{"compound": "orthorhombic Cs3Ti2Br9", "space_group": "Cmc21", "method": "r2SCAN+U+rVV10", "shortest Ti–Br distance [Å]": 2.49, "shortest Cs–Br distance [Å]": 3.70}